| crystal | space group | functional | Reuss bulk modulus B$_{R}$ at 300 K (HSE06) [GPa] | V(300 K) from first-order QHA with HSE06 [Å3/atom] | absolute ratio of negative- to positive-Grüneisen mode contributions to thermal expansion at 300 K (HSE06) [%] |
|---|---|---|---|---|---|
| ordered Ga$_{0.5}$Al$_{0.5}$Te | P-6m2 | first-order quasi-harmonic phonons in HSE06+D3 (with r2SCAN's k-mesh correction) | 27.7 | 29.27 | 3 |